Computed values

When BaTbAgS3 (C2/m) is calculated with DFT-r2SCAN (remark: 4f moments left out), the magnetic moment per formula unit is 0.00 μB.